DFT results

Within r²SCAN, tetragonal Y5Ru2Bi intermetallic [I4/mcm] is found to have an interband part of Im ε(ω) at a photon energy of 3 eV of 14 and an interband part of Im ε(ω) at a photon energy of 5 eV of 7.3.
orthorhombic manganese monoboride (MnB) [Cmcm] was studied in r²SCAN, where its interband part of Im ε(ω) at a photon energy of 3 eV equals 16 and its interband part of Im ε(ω) at a photon energy of 5 eV equals 9.6.